First-principles data

Pt9 Sc1 V2 (P4/mmm)
functional: DFT-r2SCAN
site moments (V): 1.58 μB

Ni1 O6 Rh2 Zr1 (R3)
functional: DFT-HSE06
theoretical least direct gap: 3.52 eV

B3 P2 Sb1 (P3m1)
functional: AM05
volume: 13.6 Å³ per atom

Cs4 Cu1 O2 Rb1 Te1 (P4/mmm), strained +3.38% in shear between [110] and [001]
functional: DFT-r2SCAN
lowest optical phonon at the zone centre (negative if imaginary): 28.82 cm⁻¹

Co2 Zn20 Zr1 (Fd3̄m)
functional: DFT-r2SCAN
bulk modulus: 116 GPa

In5 Ni1 Sc1 (P4/mmm)
functional: DFT-r2SCAN
interband ε2 (3 eV): 19
interband ε2 (5 eV): 8.0

C15H10MnO7 (C2/c)
functional: r2SCAN+rVV10
energy above hull: 168 meV/atom
cohesive energy: 5.44 eV/atom
density: 1.84 g/cm³

Ag2 Al2 S6 Sn1 (C2/m)
functional: r2SCAN shifted to the HSE06 gap
theoretical onset above band gap: 0.62 eV
onset of direct absorption at 10 per μm: 3.47 eV
direct absorption at 589 nm: 0.00 per μm
efficiency of an ideal solar cell 0.5 μm thick by direct absorption: 3.8 %

Au1 O1 (C2/c), at T = 600 K
functional: DFT-r2SCAN
lattice thermal conductivity within one 100 nm grain (a): 6.1 W/(m K)
lattice thermal conductivity within one 100 nm grain (b): 2.3 W/(m K)
lattice thermal conductivity within one 100 nm grain (c): 7.4 W/(m K)

Ga1 La3 O6 (Cmc2₁)
functional: DFT-r2SCAN
mean Bader basin volume (La): 18.8 Å³
mean Bader basin volume (Ga): 9.7 Å³
mean Bader basin volume (O): 15.3 Å³

Ag2CuGa2 (I4mm)
functional: vdW-DF-C09
remark: doubtful: it includes the strain energy of another functional's geometry
energy of formation: 0.00 eV per atom

Cs2NaHoCl6 (Fm-3m)
functional: DFT-HSE06
remark: 4f levels left out
theoretical least direct gap: 6.66 eV

As1 Bi1 O4 (Cmcm)
functional: DFT-r2SCAN
energy above hull: 12 meV/atom
cohesive energy: 4.17 eV/atom
density: 6.54 g/cm³
formation energy with spin-orbit coupling: -1.325 eV/atom
observed: As1 Bi1 O4 (phase not stated): density 7.14 g/cm³, formation enthalpy -795.21 kJ/mol (298.15 K)

As3 Be3 Gd1 (R3̄)
functional: DFT-r2SCAN
distance to the next valence band of its spin: 0.00 eV

Cu1 Hf2 N1 Zr1 (P4/mmm)
functional: r2SCAN-L
density of states within about 0.2 eV of the Fermi level: 0.453 states/eV per atom

Cu₁.₁₂₅Ag₁.₈₇₅PS₄ (Pmn2₁), randomly mixed alloy
functional: DFT-HSE06
gaps to the conduction edge at other points (near k = (0, 0, 0.4)): 2.55 eV